Within DFT (r2SCAN), monoclinic ScKBr4 (C2/c, #15) is found to have a magnetic moment of 0.00 μB/formula unit.

Within DFT (LDA), tetragonal ZnCo4 (I4/m, #87) is found to have a magnetic moment of 5.72 μB/formula unit.

Ag2TiO3 (C2/c) was studied in r²SCAN+U, where its magnetic moment equals 0.00 μB/formula unit.

cubic MnMgO3 (Pm-3m, #221) was studied in DFT (r2SCAN) (remark: another spin order may be lower), where its magnetic moment equals 3.02 μB/formula unit.

rhombohedral AlCo4Hf3 (R-3m, #166) was studied in DFT (LDA) (remark: another spin order may be lower), where its magnetic moment equals 1.28 μB/formula unit.

Zr2CrWTa4C8 (P-1) was studied in DFT-PBEsol (remark: another spin order may be lower), where its magnetic moment equals 1.62 μB/formula unit.

WNi4 (C2/m) was studied in HISS (remark: doubtful: it relaxed to a cell whose proportions differ from the given one's by over 8%; another spin order may be lower), where its magnetic moment equals 3.75 μB/formula unit.

tetragonal Fe8N7 (P-42m, #111) was studied in DFT (r2SCAN), where its magnetic moment equals 0.00 μB/formula unit.

Within DFT (r2SCAN), tetragonal ReTa4P5 (I4/m, #87) is found to have a magnetic moment of 0.00 μB/formula unit.

Within DFT (r2SCAN), trigonal MnSeF (P3m1, #156) is found to have a magnetic moment of 4.00 μB/formula unit.

triclinic FeCu2Ba2F12 (P-1, #2) was studied in r²SCAN+U, where its magnetic moment equals 0.00 μB/formula unit.

Within DFT (r2SCAN), L10 PtCr is found to have a magnetic moment of 0.00 μB/formula unit.